Computed values

formula; space group; method; result
monoclinic Cs₂Cu₃HgF₁₂; C2/m, monoclinic; r2SCAN; "volume of the unit cell 561.6 Å³; number of atoms in the cell 36"
orthorhombic ZrNbWPd; Immm, orthorhombic; r2SCAN; "conventional cell volume 277.6 Å³; number of formula units Z 4"
orthorhombic Bi₇Te; Pnnm, orthorhombic; r2SCAN+rVV10; "cell volume V 1119 Å³; number of formula units Z 4"
tetragonal Co₅Ni₄; I4/mmm, tetragonal; r2SCAN; "cell volume 190.8 Å³; number of atoms in the cell 18; volume per atom 10.60 Å³"